| compound | symmetry | case | functional | remark | result | measured |
|---|---|---|---|---|---|---|
| ordered InSb₀.₁₂₅As₀.₈₇₅ | F-43m | - | r²SCAN+rVV10 | - | mean net atomic charge of In from Bader analysis 0.80 e; mean net atomic charge of Sb from Bader analysis -0.56 e; mean net atomic charge of As from Bader analysis -0.83 e | - |
| Al1 B1 Cu2 Se4 | Ama2 | - | PET-OMat-S (machine-learned potential) | - | G_Hill 31.40 GPa; E_Hill 81.97 GPa; polycrystalline Poisson's ratio ν (Hill average) 0.305; longitudinal wave velocity of the polycrystalline aggregate 4.710 km/s; transverse wave speed cT in a polycrystalline solid 2.494 km/s; Debye temperature from elastic wave velocities 307.0 K | - |
| Ag1 Ga2 Mg1 | C2/c | - | r2SCAN meta-GGA | - | enthalpy of formation -0.03 eV/atom | - |
| Cd1 Cl6 Rb1 Ru1 | C2 | - | r²SCAN+rVV10 | - | Vzz at the Cd nucleus 3.01 ×10²¹ V/m²; cadmium electric field gradient (EFG) asymmetry parameter 0.44; Vzz at the Ru nucleus 17.5 ×10²¹ V/m²; ruthenium electric field gradient (EFG) asymmetry parameter 0.28; magnitude of CQ(Ru) 194 MHz; highest-frequency Ru NQR line 57.5 MHz | - |
| Al16 Hf4 Ni3 | P4/mmm | - | r2SCAN meta-GGA | - | mean Bader atomic volume of hafnium 16.6 Å^3; mean Bader atomic volume of nickel 26.4 Å^3; mean Bader atomic volume of aluminum 13.9 Å^3 | - |
| SnGe2Si | I-42d | - | r2SCAN meta-GGA | - | calculated density 4.92 g/cm³; energy relative to competing phases 38 meV/atom; cohesion energy 3.88 eV/atom | - |
| Ti2Mo4Si5 | Ibam | - | r2SCAN meta-GGA | - | compression modulus 212 GPa | - |
| C3 Mo2 Si3 Ti4 | C2/c | - | r2SCAN meta-GGA | - | R at λ = 450 nm 46 %; R at λ = 550 nm 46 %; R at λ = 633 nm 50 %; R at λ = 650 nm 50 % | - |
| MgIr3Ga2 | P4/mmm | - | r2SCAN meta-GGA | - | ε2^inter(3 eV) 12; ε2^inter(5 eV) 6.7 | - |
| ordered Zr₀.₅Ti₀.₅N | P4/mmm | dilute P solute | r2SCAN meta-GGA | it replaces N; with a chemical potential of -2.92 eV for the replaced atom | solution enthalpy referenced to the pure solute element 0.05 eV | - |
| C₈H₁₂MgN₂O₈ | P2₁/c | - | r²SCAN+rVV10 shifted to the HSE06 gap | - | long-wavelength refractive index 1.66; high-frequency dielectric constant 2.74; optical constant n at 589 nm 1.67; Δn (long-wavelength limit) 0.190; double refraction for 589 nm light 0.202; Abbe no. 51 | - |
| Fe2 O6 Ru1 | Pbcn | - | r²SCAN+U | - | net magnetization 0.00 μB per atom | - |
| Ag1 La1 Sn1 | P6₃/mmc | - | r2SCAN meta-GGA | - | mean net atomic charge of La from Bader analysis 1.54 e; mean net atomic charge of Ag from Bader analysis -0.63 e; mean net atomic charge of Sn from Bader analysis -0.91 e | - |
| PtCoSi | F-43m | - | MACE-MPA-0 (machine-learned potential) | - | lowest q = 0 optical phonon frequency ν_opt (minus sign if imaginary) 206.7 cm-1 | - |
| (110) Ag1 Al2 Li1 O8 Zn4 surface | Pm | - | r2SCAN meta-GGA | - | surface energy 0.89 J/m^2 | - |
| Mg6 Ni1 Sn1 | P4₂cm | - | r2SCAN meta-GGA | - | density of states at the Fermi energy 0.25 per eV per atom | - |
| tungsten trioxide | Pm-3m | - | HSE06 hybrid DFT | - | calculated VBM–CBM gap 1.71 eV | WO3 (monoclinic, P21/c): band gap = 2.8 eV |
| DyCu4Au | F-43m | (100) surface, ending in half a plane of Au over 2 Cu | r2SCAN meta-GGA | - | surface energy 1.56 J/m^2 | - |
| (021) beta-RbMnCl₃·2H₂O surface | - | outermost layer ClH, subsurface RbMnClH₂O₂ | r²SCAN+U | - | calculated surface band gap 4.59 eV | - |
| CaY5Ag6 | Cmmm | - | r2SCAN meta-GGA | - | Ca-3d N(EF) per eV per Ca atom 0.42; Y-4d N(EF) per eV per Y atom 0.87; Ag-4d N(EF) per eV per Ag atom 0.056 | - |
| Mn6 Mo1 O12 | R-3 | - | r2SCAN meta-GGA | - | enthalpy of formation -2.03 eV/atom | - |
| L21 Fe₂VSi | - | double counting: fixed, bands: r2scan, kelvin: 600 | r²SCAN+DMFT at 600 K with a fixed double counting | - | magnetic-ion contribution to the states at the poorer edge of the DMFT gap (0 if there is no gap or a wide band sets it) 0.00 % | - |
| corundum (alumina) | - | point defect Siᵢ | r²SCAN with HSE06 band edges | - | ZPL for capture of a valence-band hole (initial charge state 0) 5.76 eV; dFC (hole capture, initial charge state 0) 1.89 eV; peak emission energy Eem for hole capture at charge 0 (if radiative) 3.86 eV; emission FWHM at 300 K for hole capture in charge state 0 0.89 eV | - |
| Cr1 Rh2 Ti3 | P4/mmm | - | r2SCAN meta-GGA | - | unscreened free-electron (Drude) plasma energy 3.86 eV; smallest principal Drude plasma energy ħω_p 2.73 eV; position of the lowest plasmon resonance 10.24 eV; αs (opaque sample) 42 %; daylight transmittance of a 10 nm film 22 %; spectral width of the hyperbolic regime 0.00 eV | - |